rhombohedral La$_{3}$Y$_{5}$S$_{8}$ (R$\bar{3}$m), neutral H$_\text{i}$ center, 32-atom cell, μ$_{i}$ = μ$_{i}$(pure element) | r²SCAN | formation energy -0.09 eV